Within HSE06 with spin-orbit coupling, RbLi₂Au₃Bi₂ (space group R-3m) is found to have a band gap by HSE06 with spin-orbit coupling of 0.00 eV and an inversion energy by HSE06 (negative if inverted) of -0.71 eV.
Within HSE06 with spin-orbit coupling, BaMgGe (space group P4/nmm) is found to have a band gap by HSE06 with spin-orbit coupling of 0.00 eV and an inversion energy by HSE06 (negative if inverted) of -0.37 eV.
Within HSE06 with spin-orbit coupling, antiperovskite Ba₃SnO is found to have a band gap by HSE06 with spin-orbit coupling of 0.00 eV, an inversion energy by HSE06 (negative if inverted) of -0.44 eV and a topological band gap by HSE06 of 0.00 eV.